Calculated properties

| crystal | space group | system | theory | remark | result |
|---|---|---|---|---|---|
| zirconium vanadium telluride Zr2VTe4 | C2/m | (110) surface plane, film thickness 11.2 Å | BEEF-vdW | - | DOS within ~0.2 eV of EF 0.535 states/eV per atom; DOS spin polarization near EF 27.35 %; highest spin magnetic moment among all atomic sites 2.497 Bohr magnetons |
| Ti-Ni-Al compound Ti2NiAl3 | R-3m | cell parameters taken from Ti2PdAl3 | DFT-HSE06 | doubtful: a missing or small moment may come from starting with too little spin, or none | DOS within ~0.2 eV of EF 0.621 states/eV per atom |
| A15 Ti3Pt | - | -1% isotropic strain within the (111) plane | DFT-r2SCAN | - | DOS within ~0.2 eV of EF 1.158 states/eV per atom; strain energy 2.171 meV/atom; direction-averaged in-plane stress σip (positive for tension) -2.396 GPa |
| Nb-Mn-Cd compound NbMn4Cd | F-43m | cell parameters taken from NbMn4In | MS-B86bl | doubtful: the run may have ended in a false, metastable or unconverged electronic or spin state | DOS within ~0.2 eV of EF 1.297 states/eV per atom; DOS spin polarization near EF -2.68 %; highest spin magnetic moment among all atomic sites 1.846 Bohr magnetons |